Simulation summary

| Compound | Symmetry | System | Functional | Remark | Result |
|---|---|---|---|---|---|
| AgNi3Fe2O4(BO3)2 | P2/m | - | r2SCAN+U | the magnetic order is undecided | site magnetic moment (max.) 4.01 μB; μ_0M 0.33 T; energetic preference for ferromagnetism over the lowest-lying alternative ordering -42 meV per magnetic atom |
| quartz (silica) | P3_221, No. 154 | defect pair of substitutional P on the Si site and an interstitial H atom | r2SCAN | the host may rearrange around P_Si–H_i(-2) | (0/2−) transition level above the valence band 6.20 eV |
| Co3OF5 | Cm, No. 8 | - | r2SCAN+U | - | electron band mass 43.00 m_0 |
| YCuS2 | P2/m, No. 10 | - | HSE06 | - | electronic dielectric constant 6.54; refractive index n 2.56; birefringence magnitude 0.086; electronic zero-frequency reflectivity R(0) 0.192; electronic part of the polarisability (α_el) 12.7 Å³ per formula unit |
| Sc4Se2S | Cmmm | - | r2SCAN | metallic, and in good metals electrons carry most of the heat | K/μ 1.79; longitudinal wave velocity 5.72 km/s; shear wave velocity 3.24 km/s; Debye sound velocity v_D 3.60 km/s; Debye temperature T_D 388 K; amorphous limit of the lattice thermal conductivity 0.89 W/mK |
| Li2AmBr6 | P-31m | - | r2SCAN+rVV10 | - | maximum spin moment within an atomic sphere 5.41 μB |
| Sr2Rh4ZnSn3 | P-4m2 | - | PBEsol | - | compression modulus 103 GPa |
| Sc8Ga2Sn | C2/m, No. 12 | - | r2SCAN | - | modulus of rigidity (G) 35.1 GPa; modulus of elasticity 90.0 GPa; transverse contraction ratio 0.28; mass per unit volume 4.26 g/cm3; K 68.5 GPa; universal anisotropy factor A_U 1.2 |
| RbZnSbCl6 | P312 | - | r2SCAN+rVV10 shifted to the HSE06 gap | - | index of refraction at 589 nm for light polarized perpendicular to the c-axis 1.95; index of refraction along c at a wavelength of 589 nm 1.90 |
| MgNiPdO4 | Imma, No. 74 | at T = 600 K | r2SCAN+U | - | grain-interior phonon thermal conductivity parallel to a at 100 nm grain size 7.3 W/mK; lattice thermal conductivity along the b axis within a single 100 nm grain 10 W/mK; phonon thermal conductivity in the c direction inside one 100 nm grain 6.6 W/mK |
| Ga4BiAs3 | P-43m, No. 215 | - | r2SCAN+rVV10 | - | Ga-site V_zz -0.38 ×10²¹ V/m²; EFG asymmetry parameter η at the Ga site 0.00; absolute value of the nuclear quadrupole coupling constant of gallium 1.57 MHz; highest-frequency Ga NQR line 0.787 MHz; Bi-site V_zz 0.00 ×10²¹ V/m²; As-site V_zz 3.30 ×10²¹ V/m² |
| SnGe2As3 | C2/m, No. 12 | - | HSE06 | - | calculated E_gap 0.52 eV |